First-principles data

formula & symmetry & theory & result \\
\hline
MgTe & P3m1, No. 156 & PBEsol & min. optical phonon freq. at Γ (imag. as negative) 14.05 1/cm; average high-frequency dielectric constant 5.605; polarization-averaged long-wavelength refractive index 2.367; birefringence (n$_{e}$ − n$_{o}$) 0.005 \\
Li$_{4}$CaIn$_{8}$ & I4/mmm, No. 139 & r2SCAN & real dielectric function ε$_{1}$(633 nm) -17; imaginary permittivity ε″ at 633 nm 23 \\
Ca2LaZn2Ga2 & R-3m & r2SCAN & colour parameter L* 78; redness (a*) 2; b* coordinate in CIELAB colour space 5; CIELAB chroma 5 \\
Mn$_{6}$Ni$_{16}$As$_{7}$ & Fm$\bar{3}$m, No. 225 & r2SCAN & site-resolved magnetic moment (Mn) 3.93 Bohr magnetons \\